Computed values

HSE06 run on tetragonal MgLaSi2 (I4_1/amd, No. 141), (110) face, 6.0 Å film (remark: doubtful: it includes the strain energy of another functional's geometry) finished: surface energy = 1.05 J/m2
r2SCAN+rVV10 run on monoclinic Bi3AsS3 (P2_1/m, No. 11), (20-1) face finished: surface energy = 0.37 J/m2
PET-MAD-S 1.6 (machine-learned potential) run on hexagonal ScZr3In3 (P6_3/m, No. 176), (0001) face, 12.2 Å film finished: surface energy = 1.21 J/m2
r²SCAN run on rhombohedral Pd3C (R-3c, No. 167), (01-12) face finished: surface energy = 1.38 J/m2
r²SCAN run on trigonal Ti9O2N4 (P-3c1, No. 165), (11-20) face finished: surface energy = 2.60 J/m2
r²SCAN run on tetragonal ZrPd5Si (P4/mmm, No. 123), (001) face finished: surface energy = 1.71 J/m2
r²SCAN run on tetragonal LiZn2AlS4 (I-4, No. 82), (110) face finished: surface energy = 0.74 J/m2
r2SCAN+rVV10 run on monoclinic Ba2GaGeN (P2_1/m, No. 11), (001) face, top layer Ba, then Ge finished: surface energy = 0.66 J/m2
r²SCAN run on monoclinic Y12Bi3NbO28 (C2/m, No. 12), (30-1) face finished: surface energy = 0.85 J/m2
r2SCAN+rVV10 run on tetragonal K3BaHf2W2O12 (P-4m2, No. 115), (111) face finished: surface energy = 1.54 J/m2
r²SCAN run on orthorhombic Ag2SeO4 (Fddd, No. 70), (001) face, top layer 2 O, then Ag2Se finished: surface energy = 0.35 J/m2
LDA run on CsKCd2P2 (P-3m1), (11-20) surface, 8.8 Å film (remark: doubtful: it includes the strain energy of another functional's geometry) finished: surface energy = 0.52 J/m2
r²SCAN run on orthorhombic BaCu2Ge2O7 (Pnma, No. 62), (100) face, top layer O, then BaGe2, 2 O and 4 O finished: surface energy = 0.86 J/m2
r²SCAN run on VB3 (C2/m), (010) surface, ending in VB3 over VB3 finished: surface energy = 3.60 J/m2
r²SCAN run on orthorhombic MnFeCo2 (Pmm2, No. 25), (010) face finished: surface energy = 2.25 J/m2
r²SCAN run on FeN2 (Pnnm), (010) surface, ending in N over Fe finished: surface energy = 0.76 J/m2
r²SCAN run on C14 MgCo2 (P63/mmc), (0001) surface, ending in half a plane of Co over Mg finished: surface energy = 1.77 J/m2
r²SCAN run on TiCo (Pnma), (010) surface, 8.1 Å film finished: surface energy = 2.50 J/m2
r2SCAN+rVV10 run on (NO2)PtF6 (Cmmm), (010) surface finished: surface energy = 0.19 J/m2
r²SCAN run on thortveitite-type Mg2As2O7, (010) face, top layer Mg, then 2 O finished: surface energy = 0.90 J/m2
HSE06 run on orthorhombic Ag2HgGeS2Te2 (Fmm2, No. 42), (110) face, 15.0 Å film (remark: doubtful: it includes the strain energy of another functional's geometry) finished: surface energy = 0.19 J/m2
GGA-PBEsol run on monoclinic Cs3Bi2V2O8(AsO4) (C2/c, No. 15), (010) face (remark: perhaps lowered by a distortion) finished: surface energy = 0.38 J/m2
BEEF-vdW run on NaScGe2O6 pyroxene, (001) face, 8.0 Å film (remark: doubtful: it includes the strain energy of another functional's geometry) finished: surface energy = 1.11 J/m2
r²SCAN run on tetragonal PdSe (P4_2/m, No. 84), (111) face finished: surface energy = 0.76 J/m2